Simulation summary

Crystal & Symmetry & Functional & Remark & Result \\
\hline
Al4PAs3 & Cc & LDA & - & volume of the conventional unit cell 694.9 Å³; number of formula units Z 4 \\
Zr₄FeCo & I422, tetragonal & EAM (force field) & doubtful: it relaxed to a cell whose proportions differ from the given one's by over 8% & unit-cell volume (Z = 2) 217.2 Å³; volume per atom 18.10 Å³ \\
InBi (indium bismuthide) & Fm3̄m, cubic & PET-OMat-S (machine-learned potential) & - & volume of the unit cell (Z = 4) 254.9 Å³; volume per atom 31.87 Å³ \\
Sc₂GeTe₄ & Fd3̄m, cubic & r2SCAN & - & cell volume 1813 Å³; number of atoms in the cell 56 \\
RbBr₂Cl & P4/mmm, tetragonal & PET-MAD-S 1.6 (machine-learned potential) & - & cell volume V 172.8 Å³; number of atoms in the cell 4 \\
Zr₃S₂Se₂Te₂ & P3m1, trigonal & rVV10 & - & unit cell volume 241.2 Å³; number of formula units Z 1 \\
La₂S₃ (lanthanum sulfide) & P3̄m1, trigonal & r2SCAN & - & unit-cell volume (5 atoms) 134.6 Å³; volume per atom 26.92 Å³ \\
Ca₂Rh & I4/mcm, tetragonal & PBEsol & - & volume of the conventional unit cell (12 atoms) 296.6 Å³ \\
Na₃V₅O₁₄ & P1̄, triclinic & r2SCAN+rVV10 & - & unit-cell volume 537.7 Å³; number of atoms in the cell 44 \\
BSe (boron monoselenide) & R3̄m, rhombohedral & r2SCAN+rVV10 & - & unit cell volume (hexagonal axes) 195.2 Å³; number of formula units Z 6 \\
In₂GaB₃Al₂P₈ & Pm, monoclinic & PET-MAD-S 1.6 (machine-learned potential) & - & volume of the unit cell 287.3 Å³; number of formula units Z 1 \\
MnFeNi₆ & P4/mmm, tetragonal & PBEsol & - & cell volume 85.80 Å³; number of formula units Z 1; volume per atom 10.72 Å³ \\